Calculated properties

Crystal, Symmetry, Case, Method, Remark, Result
Zn4Hg3Te7, I-4m2, -, PBEsol, -, "softest optical mode frequency at q = 0 (negative if unstable) 14.51 cm⁻¹; lattice thermal conductivity at 300 K, averaged over x, y and z 2.267 W/m-K; κ_ph(300 K) perpendicular to the c axis 2.675 W/m-K; lattice thermal conductivity (κ_xx + κ_yy + κ_zz)/3 at 300 K with one isotope per element 2.289 W/m-K"
chalcopyrite zinc germanium arsenide, -, -, r2SCAN, -, softest optical mode frequency at q = 0 (negative if unstable) 74.77 cm⁻¹
AlIr2Sr2Si, P4mm, "-4.5% (001) biaxial strain, out-of-plane dimension fixed", PBEsol, -, softest optical mode frequency at q = 0 (negative if unstable) 110.3 cm⁻¹
FeGeOSe, Pca2_1, -, rVV10, not the ground state, softest optical mode frequency at q = 0 (negative if unstable) -67.25 cm⁻¹
AlGaPAs, Pmm2, ε_biax = +0.75% in the (100) plane, PBEsol, -, softest optical mode frequency at q = 0 (negative if unstable) 94.76 cm⁻¹; average ε_∞ 10.53; orientationally averaged refractive index in the long-wavelength limit 3.245
Sn2PtSrSi, I4mm, cell parameters taken from BaPtSn2Si, r2SCAN, -, softest optical mode frequency at q = 0 (negative if unstable) 76.12 cm⁻¹
Cr2TiSiC4, P3m1, -, r2SCAN, -, softest optical mode frequency at q = 0 (negative if unstable) 132.5 cm⁻¹
In2Ga2AsSbP2, Pm, -, PET-OMAD-S (machine-learned potential), -, softest optical mode frequency at q = 0 (negative if unstable) 42.88 cm⁻¹
AlRh2Ti, Fm-3m, -, PBEsol, -, softest optical mode frequency at q = 0 (negative if unstable) 155.8 cm⁻¹
HSbS2, C2/m, ε_biax = +1.6% in the (010) plane, BEEF-vdW, -, softest optical mode frequency at q = 0 (negative if unstable) -45.23 cm⁻¹
Au3Cu, I4/mmm, "+2.4% biaxial strain in the (100) plane, other dimensions held", PET-OMAD-S (machine-learned potential), -, softest optical mode frequency at q = 0 (negative if unstable) 66.87 cm⁻¹
AuTlBr4, C2/m, -1.5% biaxial strain in the (010) plane, r²SCAN+rVV10, -, softest optical mode frequency at q = 0 (negative if unstable) 40.34 cm⁻¹
Ti2Pt2NiCuAl2, P-4m2, -, PET-OMat-S (machine-learned potential), -, softest optical mode frequency at q = 0 (negative if unstable) -36.44 cm⁻¹
SnHfMg4O8, F-43m, -, PBEsol, -, "softest optical mode frequency at q = 0 (negative if unstable) 131.3 cm⁻¹; average ε_∞ 3.759; lattice thermal conductivity at 300 K, averaged over x, y and z 17.02 W/m-K; lattice thermal conductivity (κ_xx + κ_yy + κ_zz)/3 at 300 K with one isotope per element 17.38 W/m-K; orientationally averaged refractive index in the long-wavelength limit 1.939; optical birefringence (extraordinary minus ordinary) 0.000"
MnAuGa, P63/mmc, -, PBEsol, -, softest optical mode frequency at q = 0 (negative if unstable) 58.57 cm⁻¹
SnAu4La, P6/mmm, -, HSE06, -, softest optical mode frequency at q = 0 (negative if unstable) 31.61 cm⁻¹